Computed values

formula & space group & case & theory & remark & result \\
\hline
Lu2WO6 & P212121 & Lu vacancy, site 4a at 0.01 0.1 0.47 & r2SCAN with HSE06 band edges & further charges may be stable & ZPL energy for electron capture by the -2 charge state 2.93 eV; relaxation energy E$_{rel}$ (electron capture, initial charge -2) 1.30 eV; mean energy of the phonons coupled to electron capture by a center of charge -2 51 meV; Huang–Rhys factor (lower bound) for electron capture in the -2 charge state 25.5; classical barrier for electron capture by multiphonon emission at a center of charge -2 0.51 eV; PL peak position for radiative electron capture by the -2 charge state 1.63 eV \\
La2Si2O7 & P1 & Al on Si's site, site 1a at 0.58 0.44 0.36 & r2SCAN with HSE06 band edges & - & ZPL energy for electron capture by the 0 charge state 4.84 eV; relaxation energy E$_{rel}$ (electron capture, initial charge 0) 1.23 eV; mean energy of the phonons coupled to electron capture by a center of charge 0 66 meV; Huang–Rhys factor (lower bound) for electron capture in the 0 charge state 18.6; classical barrier for electron capture by multiphonon emission at a center of charge 0 2.64 eV; PL peak position for radiative electron capture by the 0 charge state 3.61 eV \\